At the PET-OMat-S+D3(BJ) (machine-learned potential) level, monoclinic Ga4Ge4Te3S (Pm) shows a cell volume V of 316.7 Å³ and a number of formula units Z of 1.

According to r2SCAN+rVV10, triclinic CsCe(BO3)F2 (P-1) has a volume of the conventional unit cell (16 atoms) of 286.9 Å³.

At the rVV10 level, hexagonal WMoS4 (P-6m2) shows a unit cell volume of 111.4 Å³ and a number of formula units Z of 1.

At the revPBE level, AgI (Fm-3m) shows a unit cell volume of 251.1 Å³ and a number of atoms in the cell of 8.

According to r²SCAN, C49 ZrSi2 has a unit-cell volume (12 atoms) of 200.8 Å³.

At the PET-OMAD-S (machine-learned potential) level, tetragonal MgGa2GeN4 (I-42m) shows a unit-cell volume (16 atoms) of 185.0 Å³ and a volume per atom of 11.56 Å³.

According to PBEsol, monoclinic Ni2Co3Cu3Al2 (Pm) has a cell volume V of 114.0 Å³ and a number of atoms in the cell of 10.

At the PET-OMAD-S (machine-learned potential) level, cubic Cu7Cd (Fm-3m) shows a cell volume of 396.1 Å³, a number of atoms in the cell of 32 and a volume per atom of 12.38 Å³.

At the r²SCAN level, LiYS2 (R-3m) shows a unit cell volume (hexagonal axes) of 245.0 Å³ and a number of formula units Z of 3.

At the r2SCAN+rVV10 level, tetragonal LaMn2SnBi5 (P4/mmm) shows a unit cell volume (Z = 1) of 252.8 Å³ and a volume per atom of 28.09 Å³.

According to PBE, rhombohedral GaAlO3 (R3c) has a unit cell volume (hexagonal axes) of 281.6 Å³ and a number of formula units Z of 6.

At the PBEsol level, Ca4IrN3 (P21/m) shows a volume of the unit cell of 282.2 Å³ and a number of atoms in the cell of 16.